At the PBEsol+DMFT level, Ti2Ta2CoAl7 intermetallic (No. 44) (-0.5% biaxial strain in the (001) plane) shows a Sommerfeld coefficient of 20.33 mJ/(mol K²). According to r²SCAN, ZrTi2Rh (P4/mmm) has a convex hull distance ΔE_hull of 106 meV per atom, a cohesion energy of 5.54 eV atom⁻¹, a DOS(EF) of 1.04 per eV per atom, a bare Sommerfeld coefficient of 9.80 mJ/(mol K²) and a density ρ of 6.99 g/cm^3.